Computed values

AuInNCl (No. 160) was studied in optB88-vdW, where its cell volume V (hexagonal axes, Z = 3) equals 219.3 Å³.
Within r2SCAN-L, VSi (Pnma) is found to have a unit cell volume of 104.3 Å³ and a number of formula units Z of 4.